Calculated properties

* Ca2AgBiTe4 (space group Cmmm), carriers: electrons, per-atom: 0.1: r2SCAN superconducting critical temperature T_c with 0.1 added electrons per atom in r2SCAN 3.9 K, r2SCAN superconducting transition temperature from anisotropic theory with 0.1 added electrons per atom 4.0 K, r2SCAN electron-phonon coupling constant λ at a doping of 0.1 electrons per atom 0.86, α²F-weighted log-average phonon energy from r2SCAN with 0.1 excess electrons per atom 6.4 meV